Computed values

According to r2SCAN meta-GGA, TiCuAl2 [I-4m2] has a cell volume per atom of 14.7 Å³ per atom.
At the r2SCAN meta-GGA level, FrCm(SeO4)2 [P-3] shows an ab-plane effective electron mass of 0.62 m_0 and a c-axis electron effective mass of 0.64 m_0.
At the r2SCAN meta-GGA level, BiAlGeO5 [C2/c] (remark: has imaginary modes) shows a most negative phonon frequency of -29 cm^-1, a maximum phonon frequency of 839 cm^-1 and a zone-center wavenumber νLO of the highest longitudinal mode of 835 cm^-1.
At the r²SCAN+U level, natisite-type Li2VSiO5 shows a formation enthalpy of -2.72 eV/atom.
According to r2SCAN meta-GGA, Mg4PdGa [C2/c] has a ρλ figure of merit along the worst transport axis of 21.0 ×10⁻¹⁶ Ω m².
According to SevenNet-l3i5 (machine-learned potential), CdIn2GeSbAs3 [Cm] (-0.75% uniaxial strain parallel to [010]) has a strain energy of 0.257 meV/atom and an axial stress under uniaxial loading (tensile positive) of -0.369 GPa.
According to r²SCAN+rVV10, MgXe2 [P4/nmm] has a density of states at the Fermi energy of 0.19 per eV per atom.
According to r2SCAN meta-GGA, Pt2Cu3Ga [Pmm2] has a gallium electric field gradient (Vzz) of 7.81 ×10²¹ V/m², an asymmetry parameter η of the Ga EFG tensor of 0.09, a magnitude of the Ga quadrupole coupling constant of 32.3 MHz and a highest nuclear quadrupole resonance frequency of gallium of 16.2 MHz.
At the r2SCAN meta-GGA level, Y2Pd3Zn [P6_3/mmc] shows a plasma energy of 3.97 eV, a √⟨v_F²⟩ of 4.72 ×10⁵ m/s, a resistivity–mean free path product (ρλ) of 15.8 ×10⁻¹⁶ Ω m², a smallest principal plasma frequency of 3.18 eV, a largest principal plasma frequency of 5.20 eV and a ρ × λ (best axis) of 10.2 ×10⁻¹⁶ Ω m².
At the r²SCAN+rVV10 level, C24H20Br2O6 [P-1] shows an energy above the hull (EAH) of 256 meV/atom, an atomisation energy per atom of 5.04 eV/atom and a density of 1.85 g/cm³.
According to DD-RSH-CAM, an Al antisite on the Te site in AuAlTe2 [P4_2/m] (remark: further charges may be stable; From another starting structure this defect rearranged the whole cell, so a lower form exists, its energies are upper limits, and its levels may be wrong) has a (+/3+) transition level above the valence band of 0.29 eV, a (+/3+) transition level below the conduction band of 2.51 eV, a (-/+) transition level above the valence band of 1.41 eV, a (-/+) transition level below the conduction band of 1.40 eV, a (3-/-) transition level above the valence band of 2.61 eV and a (3-/-) transition level below the conduction band of 0.20 eV.
According to r²SCAN with spin–orbit coupling, CaAuAs [P63/mmc] (remark: The undoped crystal's own electrons and holes change the coefficient by 10 μV/K or more up to 10²⁰ per cm³ at 300 K, up to 10²⁰ at 600 K and up to 10²⁰ at 900 K, and the second set's often at heavier doping and lower temperature too. Those values hang on the overlap, and on giving electrons and holes the same relaxation time. r2SCAN can close a real gap) has a ratio of a-axis electrical conductivity to relaxation time at 300 K without doping of 36 ×10¹⁸ per Ω m s, a ratio of a-axis electrical conductivity to relaxation time at 600 K without doping of 40 ×10¹⁸ per Ω m s, a ratio of a-axis electrical conductivity to relaxation time at 900 K without doping of 45 ×10¹⁸ per Ω m s, a ratio of c-axis electrical conductivity to relaxation time at 300 K without doping of 3.6 ×10¹⁸ per Ω m s, a ratio of c-axis electrical conductivity to relaxation time at 600 K without doping of 3.8 ×10¹⁸ per Ω m s and a ratio of c-axis electrical conductivity to relaxation time at 900 K without doping of 4.2 ×10¹⁸ per Ω m s.